First-principles data

r²SCAN run on NaTl3F6 in Fm-3m, cubic finished: electron density of states mass = 2.5 m_e, effective density of conduction states at 300 K = 1e+20 per cm³, distance to the next conduction band = 1.59 eV, hole mass = 2.2 m_e, hole density of states mass = 16 m_e, effective density of valence states at 300 K = 1.6e+21 per cm³
r²SCAN+rVV10 run on Rb2CeYSe4 in P2/m, monoclinic finished: electron density of states mass = 1.6 m_e, effective density of conduction states at 300 K = 5.2e+19 per cm³, distance to the next conduction band of its spin = 0.01 eV, hole density of states mass = 26 m_e, effective density of valence states at 300 K = 3.4e+21 per cm³, distance to the next valence band of its spin = 1.50 eV
r²SCAN+rVV10 run on C9H9N5O3 in Cc, monoclinic finished: electron density of states mass = 14 m_e, effective density of conduction states at 300 K = 1.4e+21 per cm³, distance to the next conduction band = 0.00 eV, hole mass = 9.0 m_e, hole density of states mass = 10 m_e, effective density of valence states at 300 K = 8.2e+20 per cm³
r²SCAN run on CsYBeF6 in P21/m finished: electron density of states mass = 0.93 m_e, effective density of conduction states at 300 K = 2.3e+19 per cm³, distance to the next conduction band = 0.25 eV, hole mass = 15 m_e, hole density of states mass = 17 m_e, effective density of valence states at 300 K = 1.8e+21 per cm³
r²SCAN run on DyTiO3Cl in C2/m finished: electron density of states mass = 8.2 m_e, effective density of conduction states at 300 K = 5.8e+20 per cm³, distance to the next conduction band = 0.25 eV
r²SCAN run on K4P4O12·2H2O in P-1, triclinic finished: electron density of states mass = 0.55 m_e, effective density of conduction states at 300 K = 1e+19 per cm³, distance to the next conduction band = 1.01 eV, hole density of states mass = 16 m_e, effective density of valence states at 300 K = 1.5e+21 per cm³, distance to the next valence band = 0.00 eV
r²SCAN+rVV10 run on C16H16S2 in P2_1/c, monoclinic finished: electron density of states mass = 3.7 m_e, effective density of conduction states at 300 K = 1.8e+20 per cm³, distance to the next conduction band = 0.00 eV, hole mass = 3.4 m_e, hole density of states mass = 3.0 m_e, effective density of valence states at 300 K = 1.3e+20 per cm³
r²SCAN+rVV10 run on C28H40Cl4N2Nb in P1, triclinic finished: electron density of states mass = 6.6 m_e, effective density of conduction states at 300 K = 4.2e+20 per cm³, distance to the next conduction band of its spin = 0.54 eV, distance to the conduction bottom of the other spin = 0.37 eV, hole mass = 20 m_e, hole density of states mass = 6.5 m_e
r²SCAN+rVV10 run on C4H8AgNO4S2 in P21/c finished: electron density of states mass = 11 m_e, effective density of conduction states at 300 K = 9e+20 per cm³, distance to the next conduction band = 0.00 eV, hole mass = 4.2 m_e, hole density of states mass = 4.8 m_e, effective density of valence states at 300 K = 2.7e+20 per cm³
r²SCAN run on La8Cu3O16 in P-1 finished: electron density of states mass = 5.8 m_e, effective density of conduction states at 300 K = 3.5e+20 per cm³, distance to the next conduction band of its spin = 0.00 eV, hole mass = 2.2 m_e, hole density of states mass = 1.9 m_e, effective density of valence states at 300 K = 6.7e+19 per cm³
r²SCAN run on KRaYB6O12 in R3, rhombohedral finished: electron density of states mass = 0.54 m_e, effective density of conduction states at 300 K = 9.9e+18 per cm³, distance to the next conduction band = 1.19 eV, hole mass = 9.6 m_e, hole density of states mass = 16 m_e, effective density of valence states at 300 K = 1.7e+21 per cm³
r²SCAN+U run on La2MgWO6 in P-1, triclinic finished: electron density of states mass = 5.3 m_e, effective density of conduction states at 300 K = 3e+20 per cm³, distance to the next conduction band of its spin = 0.63 eV, hole mass = 9.3 m_e, hole density of states mass = 7.1 m_e, effective density of valence states at 300 K = 4.8e+20 per cm³